DFT-HSE06 gives a (010)-oriented surface of orthorhombic intermetallic Mg₃IrCu (Cmcm) (16.4 Å film) (remark: doubtful: it includes the strain energy of another functional's geometry) a surface energy γ of 0.53 J/m2. DFT-r2SCAN gives hexagonal titanium indium nitride Ti₄InN (P6₃/mmc) a density of 5.62 g cm⁻³, an energy relative to the most stable decomposition products of 156 meV per atom, a cohesive energy (E_coh) of 5.03 eV per atom and a DOS at the Fermi level of 0.70 per eV per atom.